Computed values

## K4MgZnO4 (space group I222), temperature: 300
r2SCAN meta-GGA results
share of the heat-carrying phonons' scattering that is by four-phonon collisions at 300 K by the Boltzmann equation in r2SCAN: 21 %
free path beyond which half of the heat is carried at 300 K by the Boltzmann equation in r2SCAN: 3.1 nm

## ZnNa2O2 (space group P21/c)
r2SCAN meta-GGA results
share of the heat-carrying phonons' scattering that is by four-phonon collisions at 300 K by the Boltzmann equation in r2SCAN: 11 %

## Lu2Ge2O7 (space group P41212), temperature: 300
r2SCAN meta-GGA results
share of the heat-carrying phonons' scattering that is by four-phonon collisions at 300 K by the Boltzmann equation in r2SCAN: 7 %
free path beyond which half of the heat is carried at 300 K by the Boltzmann equation in r2SCAN: 54.6 nm

## In2TeS (space group R3m), temperature: 300
r2SCAN+rVV10 results
share of the heat-carrying phonons' scattering that is by four-phonon collisions at 300 K by the Boltzmann equation in r2SCAN: 13 %
free path beyond which half of the heat is carried at 300 K by the Boltzmann equation in r2SCAN: 60.3 nm

## ReLa2O5 (space group I4/m)
r2SCAN meta-GGA results
share of the heat-carrying phonons' scattering that is by four-phonon collisions at 300 K by the Boltzmann equation in r2SCAN: 4 %